formula & space group & functional & result \\
\hline
In$_4$P$_3$Sb & P$\bar{4}$3m & PBEsol & volume of the conventional unit cell 220.5 Å³; number of atoms in the cell 8 \\
NbW & Imma & PET-MAD-S 1.6 (machine-learned potential) & unit cell volume (Z = 4) 135.6 Å³ \\